[r2SCAN] SrPdZn2 (space group Cmcm): quadrupole coupling size (Pd) = 112 MHz, highest NQR line (Pd) = 32.4 MHz, field gradient Vzz (Zn) = 4.66 ×10²¹ V/m², field gradient's asymmetry (Zn) = 0.37, quadrupole coupling size (Zn) = 13.7 MHz, highest NQR line (Zn) = 4.02 MHz
[r2SCAN+rVV10] alpha-lanthanum sesquisulfide(101) surface, terminated by La (out of LaS), with S (out of LaS) and S beneath, from the bulk band edges: surface ionization energy = 4.76 eV
[r2SCAN+U] MnFeO4 (space group P2/c): magnetisation = 1.43 T, spin polarisation at Fermi level = 100 %
[r2SCAN] Co2NiGe2 (space group No. 51): shear modulus = 98.1 GPa, Young's modulus = 251 GPa, Poisson ratio = 0.28, density = 8.71 g/cm³, hydrostatic bulk modulus = 191 GPa, universal anisotropy index = 0.33
[r2SCAN] Pt5SbSe3 (space group Pc), (30-4) surface: surface energy = 0.93 J/m2
[r2SCAN] Y2Zn3Ga (space group Pmm2): bulk modulus = 78 GPa
[r2SCAN] rutile (titania): calculated band gap = 2.21 eV [expt.: band gap 3.0 eV (rutile, bulk)]
[r2SCAN+rVV10] lithium niobate-type magnesium metatitanate, (0001) plane strained biaxially by +2%: hole mass (harmonic mean over directions) = 2.288 m_e, energy relative to the unstrained cell = 9.762 meV/atom, mean in-plane stress, positive in tension = 7.558 GPa
[r2SCAN] AgZn2Al3 (space group No. 36): electrons per atom (filled shells, Ag 4d) = 9.8, band centre from the Fermi level (filled shells, Ag 4d) = -5.79 eV, electrons per atom (filled shells, Zn 3d) = 9.9, band centre from the Fermi level (filled shells, Zn 3d) = -8.18 eV, electrons per atom (filled shells, Al 3p) = 2.5, band centre from the Fermi level (filled shells, Al 3p) = -3.80 eV
[r2SCAN] LaCoIrAsP (space group No. 21): volume = 17.8 Å³/atom
[r2SCAN+rVV10] Ca2BiAs2 (space group No. 127): elastic constant (C11) = 91.5 GPa, elastic constant (C12) = 54.6 GPa, elastic constant (C13) = 26.1 GPa, elastic constant (C33) = 101 GPa, elastic constant (C44) = 18.1 GPa, elastic constant (C66) = 51.3 GPa
[HSE06] barium cobalt vanadate (space group No. 148): sizes of the largest moments within atomic spheres (Co) = 2.60 μB
[HSE06] CsPrS2 (space group No. 166), holes: Seebeck coefficient at 600 K (doping 1e+18 per cm³) = 719 μV/K, Seebeck coefficient at 600 K (doping 1e+19 per cm³) = 521 μV/K, Seebeck coefficient at 600 K (doping 1e+20 per cm³) = 328 μV/K, Seebeck coefficient at 600 K (doping 1e+21 per cm³) = 165 μV/K
[HSE06] Y2AlCrO6(10-1) surface (space group No. 14), terminated by 2 O, with O beneath, from the bulk band edges: surface ionization energy = 6.35 eV
[r2SCAN] RaPbSi2O6 (space group No. 63): mean phonon frequency (Ra) = 76 cm-1, mean phonon frequency (Pb) = 91 cm-1, mean phonon frequency (Si) = 592 cm-1, mean phonon frequency (O) = 465 cm-1
[r2SCAN+rVV10] platinum diselenide (space group No. 166): energy above hull = 10 meV/atom, cohesive energy = 4.27 eV/atom, density = 8.63 g/cm³, formation energy with spin-orbit coupling = -0.425 eV/atom [expt.: PtSe2 (P-3m1): density 9.53 g/cm³]
[r2SCAN] MnPd4Al5 (space group No. 123): formation energy = -0.77 eV/atom
[PBEsol] PtPd4Ni4 (space group No. 139): lowest optical phonon at the zone centre (negative if imaginary) = 102.1 cm⁻¹
[r2SCAN] Na3Rh2VSe6 (space group No. 12): formation energy = -0.93 eV/atom
[r2SCAN+rVV10] Rb2TiBr5Cl (space group I4mm): electron mass (in the ab plane) = 2.0 m_e, electron mass (along c) = 7.7 m_e
[PBEsol+DMFT] vanadium monosulfide (space group No. 187), neutral hydrogen at an interstitial site, 36 atoms per supercell: largest lasting moment of a d shell in the paramagnet = 0.297 μB, largest instantaneous moment of a d shell = 1.900 μB
[r2SCAN] CaCePt2As2 (space group No. 164): permittivity at 633 nm (ε1) = 0.77, permittivity at 633 nm (ε2) = 13
[r2SCANh] ordered Cd0.8Hg0.2Se0.2Te0.8 (space group No. 160): calculated band gap = 0.87 eV
[r2SCAN] Li2ZnSnS4 (space group No. 7): energy above hull = 0.0 meV/atom, cohesive energy = 3.52 eV/atom, density = 3.16 g/cm³, formation energy with spin-orbit coupling = -1.051 eV/atom [expt.: Li2ZnSnS4 (phase not stated): density 3.173 g/cm³ (calculated from X-ray cell)]